Simulation summary

| Formula | Theory | Interface energy [J/m²] |
|---|---|---|
| Ti₂Pd/β-Ga₂O₃ (100) stack | r²SCAN | -2.95 |
| NiSi₂/Si (100) stack, with interfacial Sr | r²SCAN | 0.43 |
| Pt/InAlP₂ (110) stack | r²SCAN | -1.68 |
| AuPb₃/SiGe (100) stack | r²SCAN | 0.72 |
| PtGe on ZnTe(110) | r²SCAN | 0.95 |
| TaC/diamond (100) stack | r²SCAN | 5.15 |
| Ta on InAlP2(001) | r²SCAN | 0.16 |
| V₂Ga₅/InAlAs₂ (110) stack | r²SCAN | 0.98 |
| IrGa/BAs (001) stack | r²SCAN | 0.96 |
| LaSn3 on diamond(001) | r²SCAN | 3.76 |
| TiGe₂/GaN (0001) stack | r²SCAN | 1.26 |
| Re/InP (110) stack | r²SCAN | 1.10 |
| W2B on InAs(001) | r²SCAN | 1.89 |
| WSi₂/β-Ga₂O₃ (-201) stack | r²SCAN | 0.51 |
| Rh/InAlP₂ (001) stack | r²SCAN | -1.00 |
| α-FeSi2 on Si(111) | r²SCAN | 1.39 |